Simulation summary

With r²SCAN, we obtain for monoclinic BeCd2ZnTe4 (Cm) a volume of the conventional unit cell of 484.9 Å³ and a number of atoms in the cell of 16.

Calculations on hexagonal VCrIr3Mn3 (P-6m2) with r2SCAN-L yield a volume of the conventional unit cell of 101.0 Å³ and a number of formula units Z of 1.

With MACE-MPA-0 (machine-learned potential), we obtain for tetragonal HfZrMo2Ge2 (I4mm) a volume of the conventional unit cell of 211.0 Å³, a number of formula units Z of 2 and a volume per atom of 17.59 Å³.

Calculations on triclinic Na8P8O24·6H2O (P-1) with r²SCAN yield a volume of the conventional unit cell (Z = 1) of 693.7 Å³.

Calculations on tetragonal CaIrSi3 (I4mm) with r²SCAN yield a volume of the conventional unit cell of 173.0 Å³ and a number of formula units Z of 2.

Calculations on rhombohedral MgZrO3 (R-3) with MACE-MPA-0 (machine-learned potential) yield a volume of the conventional unit cell (hexagonal axes) of 362.3 Å³, a number of atoms in the cell of 30 and a volume per atom of 12.08 Å³.

Calculations on RuCd2 (I4/mcm) with r2SCAN+D3(BJ) yield a volume of the conventional unit cell (12 atoms) of 225.4 Å³.

Calculations on MgZnAl2Sb2Te2 (Pm) with r²SCAN yield a volume of the conventional unit cell of 242.3 Å³ and a number of formula units Z of 1.

With r²SCAN, we obtain for rhombohedral MoAl5 (R-3c) a volume of the conventional unit cell (hexagonal axes, 36 atoms) of 545.8 Å³.

Calculations on tetragonal Co3Rh5 (P4/mmm) with GAM (remark: doubtful) yield a volume of the conventional unit cell of 108.2 Å³ and a number of atoms in the cell of 8.

Calculations on tetragonal HgAl2Po4 (I-4) with r2SCAN+rVV10 yield a volume of the conventional unit cell of 488.9 Å³, a number of atoms in the cell of 14 and a volume per atom of 34.92 Å³.

Calculations on RbVBr3 (P63/mmc) with r²SCAN yield a volume of the conventional unit cell of 304.5 Å³, a number of atoms in the cell of 10 and a volume per atom of 30.45 Å³.

With r²SCAN, we obtain for SnSi5Ge5C (Pm) a volume of the conventional unit cell of 244.2 Å³ and a number of atoms in the cell of 12.

With r2SCAN+rVV10, we obtain for monoclinic C9H12N2O5 (P2_1) a volume of the conventional unit cell of 440.2 Å³ and a number of atoms in the cell of 56.

With HSE, we obtain for monoclinic Li3ScBr6 (C2) a volume of the conventional unit cell (20 atoms) of 513.0 Å³.

Calculations on tetragonal ordered PbZr0.5Ti0.5O3 (I4mm) with PET-OMat-S (machine-learned potential) yield a volume of the conventional unit cell (20 atoms) of 281.7 Å³.